{"compound": "InCu2Bi intermetallic", "space_group": "Pm, monoclinic", "system": "at a pressure of 8 GPa", "method": "r2SCAN", "density of states within about 0.2 eV of the Fermi level [states/eV per atom]": 0.317, "mean Fermi velocity [10⁵ m/s]": 10.82}